Calculated properties

## hexagonal WMoP2Br2 (P-6m2, hexagonal)
PBE+D3(BJ) results
unit cell volume: 108.0 Å³
number of formula units Z: 1

## Ca2MoRuO6 (C2/m)
r²SCAN results
cell volume V: 223.9 Å³
number of formula units Z: 2

## Ti2MoCu (Fm-3m)
EAM (force field) results
volume of the unit cell: 255.1 Å³
number of formula units Z: 4

## tetragonal ZnCdSe2 (I-42d, tetragonal)
Stillinger-Weber (force field) results
cell volume: 401.9 Å³
number of formula units Z: 4

## triclinic Na4MgFe3P4O16 (P-1, triclinic)
r2SCAN+U results
conventional cell volume (28 atoms): 307.7 Å³

## KNaSbNbO6 (F-43m)
SevenNet-0 (machine-learned potential) results
unit cell volume (40 atoms): 518.2 Å³
volume per atom: 12.95 Å³

## orthorhombic GaYO3 (Pcca, orthorhombic)
MACE-MPA-0+D3(BJ) (machine-learned potential) results
volume of the unit cell: 256.3 Å³
number of formula units Z: 4

## orthorhombic BiSnCuNi (Pmm2, orthorhombic)
PET-OMat-S (machine-learned potential) results
unit-cell volume (Z = 2): 155.8 Å³
volume per atom: 19.48 Å³

## monoclinic Zn2Sr2As3 (C2/m, monoclinic)
SevenNet-l3i5 (machine-learned potential) results
cell volume V: 688.4 Å³
number of atoms in the cell: 28

## LaZrNi8B2 (P6/mmm)
r²SCAN results
cell volume: 146.0 Å³
number of formula units Z: 1
volume per atom: 12.17 Å³

## In3Ga2BP6 (P3m1)
PET-OMAD-S (machine-learned potential) results
unit cell volume (Z = 1): 254.9 Å³

## Ca2InS3 (I4/mmm)
r2SCAN+rVV10 results
unit-cell volume (Z = 2): 272.5 Å³
volume per atom: 22.71 Å³

## Al2PAs (R-3m)
PBE0 results
unit cell volume (hexagonal axes): 535.3 Å³
number of formula units Z: 6

## cubic In5AgS8
r²SCAN results
unit cell volume: 1289 Å³
number of formula units Z: 4

## Li2UO4 (Cmmm)
HSE06 results
unit-cell volume: 182.3 Å³
number of atoms in the cell: 14

## rocksalt sodium bromide (Fm-3m, cubic)
PBEsol results
conventional cell volume: 208.6 Å³
number of atoms in the cell: 8
volume per atom: 26.07 Å³

## trigonal Zn2Au2LaBa (P-3m1, trigonal)
PET-OMAD-S (machine-learned potential) results
unit cell volume (Z = 1): 148.2 Å³

## α-tin (Fd-3m, cubic)
OFR2 results
unit cell volume: 277.4 Å³
number of atoms in the cell: 8

## ReSSe (R3m)
optB88-vdW results
unit cell volume (hexagonal axes): 174.2 Å³
number of formula units Z: 3

## orthorhombic tungsten diphosphide
PET-OMAD-S (machine-learned potential) results
cell volume V: 174.2 Å³
number of formula units Z: 4

## orthorhombic Tl4SeI2 (Pbam, orthorhombic)
r2SCAN+rVV10 results
conventional cell volume: 530.2 Å³
number of formula units Z: 2

## Li2HgSnSe4 (I-42m)
r2SCAN+rVV10 results
unit cell volume: 411.8 Å³
number of atoms in the cell: 16
volume per atom: 25.74 Å³

## tetragonal NiTi4Si (P4/mcc, tetragonal)
r²SCAN results
unit cell volume (Z = 2): 183.0 Å³

## IrPt5 (C2/m)
r²SCAN results
volume of the unit cell: 181.3 Å³
number of formula units Z: 2